Computed values

Within r2SCAN, the (010) surface plane of EuMg$_{2}$Ag in No. 63 (remark: on (010), N next to Eu, H to Eu and Mg) is found to have a dissociation barrier of adsorbed NH$_{3}$ (r2SCAN) of 0.96 eV, a r2SCAN NH$_{3}$(g) dissociative chemisorption barrier of 0.21 eV and an E$_{TS}$(NH$_{3}$ dissociation, r²SCAN) of 0.208 eV. Within r2SCAN, the (100) surface plane of antiperovskite Co$_{3}$ZnC (remark: on the CoZn side of (100), next to Co) is found to have a dissociation barrier of adsorbed NH$_{3}$ (r2SCAN) of 1.36 eV, a r2SCAN NH$_{3}$(g) dissociative chemisorption barrier of 0.29 eV and an E$_{TS}$(NH$_{3}$ dissociation, r²SCAN) of 0.293 eV. Within r2SCAN, the (103) surface plane of CeCu₂Ge₂ in I4/mmm, No. 139 (remark: on (103), N next to Ce, H to Ce and Ge) is found to have a dissociation barrier of adsorbed NH$_{3}$ (r2SCAN) of 1.36 eV, a r2SCAN NH$_{3}$(g) dissociative chemisorption barrier of 0.48 eV, a r2SCAN energy of NH$_{3}$ fragments coadsorbed on neighboring sites of 0.00 eV and an E$_{TS}$(NH$_{3}$ dissociation, r²SCAN) of 0.481 eV.